Computed values

tetragonal SrSnBi₂ [I-42d, tetragonal], temperature: 300, bands: hse06, doping: 20
functional: Boltzmann transport at a constant relaxation time (r2SCAN's bands fitted to HSE06's, with spin-orbit coupling)
n-type Seebeck coefficient S (CRTA, n = 10²⁰ cm⁻³, T = 300 K): -10 μV/K
electron conductivity effective mass m*_c (n = 10²⁰ cm⁻³, T = 300 K): 0.58 mₑ
complexity factor N_v*K* at an electron doping level of 10²⁰ cm⁻³ and T = 300 K: 1.7
p-type Seebeck coefficient S (CRTA, p = 10²⁰ cm⁻³, T = 300 K): 9 μV/K
conductivity effective mass at a hole concentration of 10²⁰ cm⁻³ and 300 K: 0.30 mₑ
complexity factor (p-type, 10²⁰ carriers/cm³, 300 K): 1.3